formula  symmetry  case  functional  result
cubic K4SrPu3O12  Im-3m, #229  -  r²SCAN  energy above the convex hull 0.0 meV atom⁻¹; energy of cohesion 5.09 eV per atom; mass density 6.08 g/cm³; ΔE_f with SOC -2.714 eV per atom
tetragonal C12H20S6  I41/a, #88  -  r2SCAN+rVV10 shifted to the HSE06 gap  energy at which direct absorption first reaches 1 per micrometre 4.76 eV; calculated offset of the absorption onset above the band gap 0.11 eV; energy at which direct absorption first reaches 10 per micrometre 5.11 eV; linear absorption coefficient (direct transitions, 589 nm) 0.00 per μm; theoretical maximum power conversion efficiency of a 0.5 μm thick solar cell from direct absorption 0.0 %
Ca5Zn3  I4/mcm  (101) surface, ending in half a plane of Ca over Ca and Zn  r²SCAN  direction-averaged surface stress (tensile positive) 0.6 N/m
Aem2 Ta3S2(010) on Fm-3m ScAs(100)  -  -  r2SCAN+rVV10  ideal work of separation (W_sep) 0.40 J/m²; shortest interatomic distance across the interface 2.82 Å; ΔΦ (Ta3S2 relative to ScAs) 0.62 eV
tetragonal Sc3CuAu2  P4/mmm, #123  -  r²SCAN  shear modulus μ 43.8 GPa; modulus of elasticity 116 GPa; Poisson ratio 0.32; mass density 8.82 g/cm³; bulk modulus 109 GPa; universal anisotropy index (5G_V/G_R + K_V/K_R − 6) 0.43
trigonal Pd2AgSn2  P-3m1, #164  -  r²SCAN  nearest-neighbour bond length d(Pd–Sn) 2.70 Å; nearest-neighbour bond length d(Pd–Ag) 2.81 Å
LaNiRuB2  I-4m2  (101) surface, ending in half a plane of La over Ni and, on the other side, ending in half a plane of La over Ru  r²SCAN  avg. surface energy γ_s 2.13 J/m²; mean tensile surface stress τ (in-plane average) 1.2 N/m
orthorhombic Ag2HgSiSe2S2  Fmm2, #42  -  r²SCAN  zz component of the S electric-field-gradient tensor in its principal axis system 9.50 ×10²¹ V/m²; asymmetry parameter of the electric field gradient at S 0.42; S quadrupolar coupling constant C_Q (absolute value) 15.9 MHz; highest NQR transition frequency for S 8.20 MHz